Simulation summary

Tl2MgF4 (space group No. 139) was studied in rev-vdW-DF2, where its net moment per formula unit equals 0.00 μB.
Within vdW-DF-cx, ZrGeSb (space group No. 129) is found to have a net moment per formula unit of 0.00 μB.
Within r2SCAN+rVV10, CoMnSe3 (space group P-3) is found to have a net moment per formula unit of 4.02 μB.
Within DFT (r2SCAN), Ba3SrSn2RuO10 (space group P4/nmm) (remark: the magnetic order is undecided) is found to have a net moment per formula unit of 2.09 μB.
Within DFT (r2SCAN), Ti5Re2O14 (space group P21/c) is found to have a net moment per formula unit of 0.00 μB.
Ca2Ga2O2Se3 (space group No. 164) was studied in r2SCAN+rVV10, where its net moment per formula unit equals 0.00 μB.
C2CuN2Se2 (space group No. 12) was studied in rVV10, where its net moment per formula unit equals 0.33 μB.
BaCdAsH (space group No. 129) was studied in HSE06+D3, where its net moment per formula unit equals 0.00 μB.
Ti3Mo2S2 (space group Imm2) was studied in DFT (r2SCAN) (remark: the magnetic order is undecided), where its net moment per formula unit equals 0.65 μB.
CoPt (space group I41/amd) was studied in MS-PBEl, where its net moment per formula unit equals 2.27 μB.
Within DFT (r2SCAN), LaCeNi2Ge4 (space group No. 38) is found to have a net moment per formula unit of 0.00 μB.
Co10CuPd (space group No. 8) was studied in DFT-LDA (remark: another spin order may be lower), where its net moment per formula unit equals 15.85 μB.
Ca2Rh3Ir (space group No. 166) was studied in r2SCAN+rVV10 (remark: the magnetic order is undecided), where its net moment per formula unit equals 0.71 μB.
LaAlO3 (lanthanum aluminate) (space group No. 140) was studied in DFT (r2SCAN), where its net moment per formula unit equals 0.00 μB.
Ag2Cr2O7 (silver dichromate) (space group No. 2) was studied in r2SCAN+U, where its net moment per formula unit equals 0.00 μB.
Zr3Bi (space group No. 194) was studied in DFT (r2SCAN), where its net moment per formula unit equals 0.00 μB.